DFT results

According to OFR2, MoPt2-type CrNi2 [Immm] has a unit cell volume (Z = 2) of 62.71 Å³.
According to HSE, RbAgC2 (rubidium silver carbide) [P4/mmm] has a conventional cell volume of 110.3 Å³, a number of atoms in the cell of 4 and a volume per atom of 27.58 Å³.
According to GGA-PBEsol, Cd2HgSSe2 [I-4m2] has a unit cell volume of 327.6 Å³ and a number of atoms in the cell of 12.
According to r2SCAN+U, Li2Fe2NbO6 (lithium iron niobium oxide) [P1] has a unit cell volume of 110.4 Å³, a number of atoms in the cell of 11 and a volume per atom of 10.04 Å³.
At the r²SCAN level, Pb2Cd3SeTe4 [Immm] shows a volume of the conventional unit cell (20 atoms) of 596.3 Å³.
At the GGA-PBEsol level, Pb3SSeTe [I4mm] shows a volume of the conventional unit cell of 352.8 Å³, a number of atoms in the cell of 12 and a volume per atom of 29.40 Å³.
According to PET-OMATPES (a learned potential that was trained on r2SCAN), at its own relaxed structure and not DFT's, YbCl2 [Pbca] has a unit cell volume (Z = 8) of 586.6 Å³.
At the r²SCAN level, W2AlInO8 (tungsten aluminum indium oxide) [Pmmm] shows a conventional cell volume of 134.8 Å³, a number of formula units Z of 1 and a volume per atom of 11.23 Å³.
At the rVV10 level, MnPtS4 (manganese platinum sulfide) [P-1] shows a unit cell volume of 112.8 Å³ and a number of atoms in the cell of 6.
At the r²SCAN level, intermetallic Hf6CuZn5 [Immm] shows a volume of the unit cell (24 atoms) of 419.9 Å³.
According to r²SCAN, intermetallic W7Zn [Cmme] has a cell volume V (32 atoms) of 502.7 Å³.
According to GGA-PBEsol, Cu2InAlO4 (copper indium aluminum oxide) [P-3m1] has a cell volume V of 93.50 Å³ and a number of formula units Z of 1.
At the PET-MAD-S 1.6 (machine-learned potential) level, InGa4P4Sb [R3m] shows a conventional cell volume (hexagonal axes, 30 atoms) of 687.0 Å³ and a volume per atom of 22.90 Å³.
At the r²SCAN level, Na4F (sodium fluoride) [R-3m] shows a cell volume (hexagonal axes) of 771.3 Å³ and a number of formula units Z of 6.
At the SevenNet-l3i5 (machine-learned potential) level, intermetallic Co4Fe3Ni [P-4m2] shows a unit cell volume (Z = 1) of 86.90 Å³ and a volume per atom of 10.86 Å³.
According to SevenNet-l3i5 (machine-learned potential), Ge3Sb2S3Te3 [Cm] has a unit cell volume (22 atoms) of 630.2 Å³ and a volume per atom of 28.65 Å³.
At the r²SCAN level, BeHgMg2Te4 (beryllium mercury magnesium telluride) [R3m] shows a cell volume (hexagonal axes, 24 atoms) of 751.7 Å³.
According to r²SCAN, ScRe2 [P63/mmc] has a conventional cell volume of 205.6 Å³ and a number of atoms in the cell of 12.
According to r²SCAN, BaLaMgRuO6 [Pc] has a cell volume of 254.0 Å³ and a number of atoms in the cell of 20.
According to PET-OMat-S (machine-learned potential), Zn3CdSSe2Te [P1] has a unit cell volume of 204.6 Å³ and a number of formula units Z of 1.
At the DFT-LDA level, rock-salt HfN [Fm-3m] shows a volume of the unit cell (Z = 4) of 88.96 Å³.
According to r2SCAN+rVV10, Sc6O4Se5 [C2/m] has a unit cell volume (30 atoms) of 520.8 Å³ and a volume per atom of 17.36 Å³.
According to revPBE, intermetallic Zr2Ag [I4/mmm] has a unit cell volume (6 atoms) of 131.3 Å³.
At the MS2 level, intermetallic Cu3Zn2Pd [P-3m1] shows a volume of the unit cell of 75.31 Å³ and a number of atoms in the cell of 6.
According to r²SCAN, CdInSbSe [R3m] has a volume of the conventional unit cell (hexagonal axes, Z = 3) of 386.7 Å³.
At the r²SCAN level, NbVGaC (niobium vanadium gallium carbide) [P63mc] shows a unit cell volume (Z = 2) of 105.3 Å³.
At the GGA-PBEsol level, Sb2O3 [P-421c] shows a conventional cell volume (Z = 4) of 303.8 Å³.
According to PET-OMat-S (machine-learned potential), intermetallic MoIr2Zn [P4/mmm] has a volume of the conventional unit cell (Z = 1) of 58.33 Å³ and a volume per atom of 14.58 Å³.
According to r²SCAN, Ti2RuNi2Pt5 [P4/mmm] has a conventional cell volume of 142.0 Å³ and a number of atoms in the cell of 10.
According to PBE+U, Na2Mn3Ge5O14 [P-1] has a unit cell volume of 335.3 Å³, a number of formula units Z of 1 and a volume per atom of 13.97 Å³.
According to SevenNet-l3i5 (machine-learned potential), CsCl-type CsI [Pm-3m] has a unit cell volume of 101.9 Å³ and a number of atoms in the cell of 2.
According to r2SCAN+U, CaMnRh2O6 (calcium manganese rhodium oxide) [P63/mcm] has a cell volume V of 258.6 Å³, a number of atoms in the cell of 20 and a volume per atom of 12.93 Å³.